Calculated properties

Calculations on the (100) surface of Mo5As4 (space group I4/m) (ending in As over Mo) with DFT-r2SCAN yield a specific surface energy of 1.4 J/m².